Simulation summary

Task: estimate the r²SCAN result for ErMn₁₂ (space group I4̄m2).
Answer: ρλ product along the least favorable axis 138 ×10⁻¹⁶ Ω m²

Task: estimate the HSE result for Rb2AgNbSe4 (space group Fddd).
Answer: optical dielectric constant 4.46, refraction index 2.11, optical birefringence 0.271, normal-incidence reflectivity from ε_∞ 0.128 and electronic polarizability volume 32.3 Å³ per formula unit

Q: What does r²SCAN give for the (201̄) face of Y₃CuAl₃ (space group C2/m) (top layer Y, then Y and Y)?
A: The work function is 3.11 eV.

Q: What does GGA-PBEsol give for delafossite YCuO₂ (space group R3̄m) (+1% biaxial strain in the (11-20) plane)?
A: The static relative permittivity is 11.3.

Q: What does HSE give for SrNbNO₂ (space group I4cm) (-1% uniaxial strain along [110])?
A: The lowest optical phonon frequency at Γ (imaginary shown as negative) is 55.51 cm^-1.

Task: estimate the HSE result for Tl₂PbCl₄ (space group C2/m).
Answer: volume 36.3 Å^3/atom

Task: estimate the r²SCAN result for V₂MoSi₂ (space group P4/mbm).
Answer: basal-plane ρ_e-ph at 300 K 48.68 micro-ohm cm, c-axis ρ_e-ph at 300 K 89.02 micro-ohm cm, electron-phonon interaction constant lambda 0.680 and electronic mean free path ℓ at 300 K 2.550 nm

Q: What does r²SCAN give for BaZn6Al2 (space group P4/mmm)?
A: The N(E_F) is 0.31 per eV per atom.

Q: What does r²SCAN give for MgPd2Al (space group P4/mmm)?
A: The palladium 4d occupation number per atom is 9.5, the band center ε_4d − E_F of occupied Pd states is -3.70 eV, the aluminum 3p occupation number per atom is 2.3 and the band center ε_3p − E_F of occupied Al states is -3.95 eV.

Q: What does r²SCAN give for vacancy-mediated F diffusion on the O sublattice in α-quartz germania (+3 charge state) (remark: The guest and the vacancy have formal charges of one sign, so they may repel, and be kept together only by the definition; In r2SCAN a form with the empty site further from the guest, or the host further rearranged, lies up to 0.2 eV below the lowest compact form; this method missed its lab check)?
A: The migration barrier along [0 0 1] is 2.31 eV.

Task: estimate the r²SCAN result for ZrCuGeSb (space group P4/nmm).
Answer: K_0 106 GPa

Task: estimate the r²SCAN result for HfPd₆Cu₅ (space group Cmmm).
Answer: ΔH_f -0.35 eV/atom